compound, symmetry, system, method, remark, net magnetic moment [μB per atom]
Ti2AuBe2, P4/mbm, -, r2SCAN meta-GGA, -, 0.00
KY2CuS4, Cmcm, -, r2SCAN meta-GGA, -, 0.00
HgTi2N2Cl4, C2/c, -, r²SCAN+rVV10, -, 0.00
BiF3, Fm-3m, -, r2SCAN meta-GGA, -, 0.00
RaAl3, Cmcm, -, r2SCAN meta-GGA, -, 0.00
VO(OH), Pca21, -, r²SCAN+rVV10, -, 0.50
YbMg2Sb2, P-3m1, -, r²SCAN+rVV10, -, 0.00
BePdS2, P42/mmc, -, r2SCAN meta-GGA, -, 0.00
GeSi2O6, C2/c, -, DFT (PBE), -, 0.00
Li7Mg4N5, R3m, -, r2SCAN meta-GGA, -, 0.00
Nd2CuO4-type La2PdO4, -, -, r2SCAN meta-GGA, -, 0.00
GaAlN2, Pmc21, -, DFT (PBE), -, 0.00
NiMoO4(OH), P-1, -, r²SCAN+U, the magnetic order is undecided, 0.12
Ta2TeSe3, P63mc, -, vdW-DF-cx, the magnetic order is undecided, 0.07
Nb3S4, P63/m, -, r²SCAN+rVV10, -, 0.00
SrLu2ThO6, Pmc21, -, r2SCAN meta-GGA, -, 0.00
PbSnF4, Pmmn, -, r²SCAN+rVV10, -, 0.00
NiBi, P63/mmc, at the lattice parameters of NiSb, DFT (PBEsol), -, 0.00
LiCdBS3, Cc, -, r²SCAN+rVV10, -, 0.00
TbNi3CuIn, R3m, -, r2SCAN meta-GGA, 4f moments left out, 0.00
K5NaO2Cl2, Amm2, -, r²SCAN+rVV10, -, 0.00
Zr2Rh, Fddd, -, r2SCAN meta-GGA, -, 0.00
NaPd6TlB2, P6/mmm, -, r2SCAN meta-GGA, -, 0.00
NiPtAs, P-62m, -, r2SCAN meta-GGA, -, 0.00